Calculated properties

Y2WO6 [P2/c], W 4f7/2 core level by DFT-HSE06 => BE relative to the VBM 32.45 eV
CaHf(PO4)2 [C2/m] by DFT-r2SCAN => mean atomic volume 13.1 Å³ per atom